trigonal AlMo₃CN in P3̄m1 was studied in PET-OMAD-S (machine-learned potential) (remark: doubtful: it relaxed to a cell whose proportions differ from the given one's by over 8%), where its cell volume equals 143.5 Å³ and its number of atoms in the cell equals 12.
monoclinic CuYCaTe₃ in P2₁/m was studied in r2SCAN+rVV10, where its cell volume (Z = 2) equals 348.1 Å³.
monoclinic AlGaIn₂P₄ in Cm was studied in LDA, where its cell volume equals 359.2 Å³ and its number of atoms in the cell equals 16.
Within r2SCAN, tetragonal ZnTi₈ in I4/mmm is found to have a cell volume (Z = 2) of 305.5 Å³.
tetragonal Au₂IrHf in P4/mmm was studied in PBEsol, where its cell volume (Z = 1) equals 66.76 Å³.
monoclinic Ag₃CaSrBaO₆ in Cm was studied in HSE06, where its cell volume equals 363.5 Å³ and its number of formula units Z equals 2.
Within GFN1-xTB (tight binding), tetragonal ordered Ge₀.₁₂₅Si₀.₈₇₅ in P4̄m2 is found to have a cell volume of 177.9 Å³, a number of atoms in the cell of 8 and a volume per atom of 22.24 Å³.
TlMoCl5 in P-1 was studied in r2SCAN+U+rVV10, where its cell volume (14 atoms) equals 361.6 Å³ and its volume per atom equals 25.83 Å³.
Within PET-OMat-S (machine-learned potential), orthorhombic FeMn₂B₂ in Cmmm is found to have a cell volume of 89.61 Å³ and a number of atoms in the cell of 10.
Within PBEsol, monoclinic Cu₂C₂N₂SeS in Pm is found to have a cell volume of 142.6 Å³ and a number of formula units Z of 1.
orthorhombic GaMnNa₂F₈ in Cmmm was studied in r2SCAN+U, where its cell volume equals 301.2 Å³ and its number of formula units Z equals 2.
CaNi2Si2 in P4/nmm was studied in r2SCAN, where its cell volume equals 149.3 Å³, its number of atoms in the cell equals 10 and its volume per atom equals 14.93 Å³.
Ba2LuNbO6 in I4/m was studied in r2SCANh, where its cell volume equals 293.2 Å³ and its number of atoms in the cell equals 20.
Within PBE, tetragonal Ni₆CoMn in P4/mmm is found to have a cell volume (8 atoms) of 89.31 Å³.
Ti3B2C2 in R-3m was studied in r2SCAN, where its cell volume (hexagonal axes, Z = 3) equals 198.9 Å³.
BiPbAsI2 in P-6m2 was studied in r2SCAN+rVV10, where its cell volume equals 224.0 Å³, its number of formula units Z equals 1 and its volume per atom equals 44.80 Å³.
monoclinic HgSn₄PbSe₆ in P2/m was studied in PBEsol, where its cell volume equals 313.0 Å³, its number of atoms in the cell equals 12 and its volume per atom equals 26.09 Å³.
Within PBE, cubic BaSnO3 in Pm-3m is found to have a cell volume of 73.13 Å³ and a number of formula units Z of 1.
Within HSE06, rhombohedral Sr₂OS in R3̄m is found to have a cell volume (hexagonal axes) of 263.5 Å³, a number of formula units Z of 3 and a volume per atom of 21.96 Å³.
Within r2SCAN, orthorhombic Ni₃Y₂ in Immm is found to have a cell volume of 173.3 Å³, a number of formula units Z of 2 and a volume per atom of 17.33 Å³.
orthorhombic CaO₄Br₂ in Ccce was studied in PBEsol+D3(BJ) (remark: doubtful: it relaxed to a cell whose proportions differ from the given one's by over 8%), where its cell volume equals 402.8 Å³ and its number of atoms in the cell equals 28.
tetragonal IrAcCa₄ in I4/m was studied in r2SCAN, where its cell volume (Z = 2) equals 470.4 Å³.
Within PBE, tetragonal RbN₂ in I4/mmm is found to have a cell volume of 133.9 Å³ and a number of atoms in the cell of 6.
triclinic C₈H₇ClO₂Ru in P1̄ was studied in r2SCAN+rVV10, where its cell volume equals 431.3 Å³ and its number of atoms in the cell equals 38.
trigonal Mo₂TiSi₃C₆ in P3m1 was studied in r2SCAN, where its cell volume (Z = 1) equals 139.9 Å³.
Within LDA, orthorhombic AlNiAgPt in Pmmm is found to have a cell volume (Z = 1) of 53.94 Å³.
orthorhombic WOF₃ in Cmcm was studied in r2SCAN+rVV10, where its cell volume equals 246.4 Å³ and its number of formula units Z equals 4.
Within r2SCAN, monoclinic Al₂Cu₂Ni in Cm is found to have a cell volume (Z = 2) of 122.1 Å³.
orthorhombic Al₅Cu₆Nb in Cmmm was studied in PBEsol (remark: doubtful: it relaxed to a cell whose proportions differ from the given one's by over 8%), where its cell volume (24 atoms) equals 320.3 Å³.
Within PBEsol, cubic PbBaO₃ in Pm3̄m is found to have a cell volume of 78.66 Å³ and a number of formula units Z of 1.
tetragonal SnPdBaSi₂ in I4mm was studied in SevenNet-l3i5 (machine-learned potential), where its cell volume equals 228.6 Å³, its number of formula units Z equals 2 and its volume per atom equals 22.86 Å³.
orthorhombic Pb₃Si in Pmma was studied in r2SCAN, where its cell volume (8 atoms) equals 285.4 Å³.